Calculated properties

According to r2SCAN+rVV10 shifted to the HSE06 gap, Cs3La2DySe6 (C2/m) has a refractive index n for 589 nm light polarised normal to (001) of 2.32, a RI at 589 nm (along b) of 2.43 and a refractive index n along [100] at λ = 589 nm of 2.43.
At the r2SCAN+rVV10 level, the (001) surface of ZnInSnN3 (Cc) (remark: may be polar) shows a surface energy γ of 2.00 J/m².